With HSE06+BSE, we obtain for CsRbCdFeH6 (space group P3m1) an energy of the lowest bright exciton of 2.900 eV. Calculations on barium nickelate (space group P6₃mc) (+2% biaxial (101̄0) strain at constant perpendicular cell length) with HSE06+BSE yield an energy of the lowest bright exciton of 2.639 eV.